Task: estimate the r2SCAN+U result for Li₂BaMnV₂O₈ in P-3 (at 300 kelvin).
Answer: cubic-to-harmonic force ratio in percent at classical thermal displacements 16, 4ph percentage of the scattering rate of heat-carrying modes 8 and 100 × κC/(κP + κC) 11

Task: estimate the r2SCAN+rVV10 result for the (101) surface plane of TlCdBr₃ in Pnma (Tl termination above Br, Tl, Br, Br and Cd).
Answer: Δz of surface Tl (positive away from the slab center) -0.49 angstrom

Q: What does HSE06 hybrid DFT give for In2Al2As3Sb in P3m1?
A: The calculated largest gap near EF is 0.878 eV and the calculated HOMO-LUMO energy gap ΔEHL is 0.878 eV.

Task: estimate the LAK result for HfIrGa in F-43m.
Answer: V/N 19.8 Å³ per atom